First-principles data

At the r2SCAN+rVV10 with HSE06 band edges level, the point defect Vac_Se in Sr₂Si₂Se₅ in P2₁/c (Wyckoff 4e, x = 0.09, y = 0.08, z = 0.94) (remark: further charges may be stable) shows a no-phonon line energy for electron trapping by the defect in charge state +2 of 1.96 eV, a Franck-Condon shift d_FC for capture of an electron by a center of charge +2 of 0.92 eV, a mean phonon energy ħω for electron capture at q = +2 of 17 meV, a Huang–Rhys factor S (lower bound, electron capture, q = +2) of 53.3, a configuration-coordinate crossing-point barrier for electron capture by the +2 charge state of 0.30 eV and a peak emission energy E_em for electron capture at charge +2 (if radiative) of 1.04 eV.
According to vdW-DF-C09, the (010) facet of CaCs₂ClI₃ in Immm (12.1 Å thick film) (remark: doubtful: it includes the strain energy of another functional's geometry) has a specific surface energy of 0.2 J/m^2.
At the r2SCAN+rVV10 level, YPSe₃S in P1̄ shows a CB effective mass m_n* within the layers of 0.61 m₀, a m_e* (DOS) of 1.6 m₀, an effective conduction band density of states (300 K) of 5.2e+19 per cm³, a ΔE to next CB of 0.60 eV, an effective mass (holes) of 2.1 m₀ and a hole effective mass parallel to the layers of 1.9 m₀.
According to r2SCAN+rVV10, with independent particles, Sn4SbTe7 in P-3m1 has an extinction coefficient κ of the film at a wavelength of 248 nm of 2.17 and a Re(ñ) of the film at 248 nm of 1.03.
According to r2SCAN+rVV10, C₄H₅N₂SCl in Cmcm (remark: elastically unstable) has a C44 of 3.1 GPa, a C55 of -0.7 GPa and a C66 of 4.0 GPa.
At the DFT (r2SCAN) level, CrMgYS₄ in Imma shows a distance to the convex hull of 74 meV atom⁻¹, an energy of cohesion of 4.67 eV/atom and a mass per unit volume of 3.21 g/cm^3.
According to r2SCAN+U, NiTi3V2(PO4)6 in R3 has a bulk elastic modulus of 138 GPa.
At the DFT (r2SCAN) level, Zr₄HfScGe₄ in P4/m shows an electronic DOS at the Fermi energy of 0.64 per eV per atom.